DFT results

1. amorphous O66.67Ge33.33, H at the O position (H_O): HSE06 hybrid DFT (remark: this method missed its lab check; a learned potential made the glass; often inside a band) standard deviation of the vertical 0 → -1 trap level above the valence band edge, taken over sites 0.11 eV
2. amorphous O60La20Al20, O interstitial (O_i): HSE06 hybrid DFT (remark: this method missed its lab check; a learned potential made the glass) standard deviation of the vertical +1 → 0 trap level above the valence band edge, taken over sites 0.26 eV, standard deviation of the vertical -1 → -2 trap level above the valence band edge, taken over sites 0.48 eV, standard deviation of the vertical -2 → -1 trap level above the valence band edge, taken over sites 0.06 eV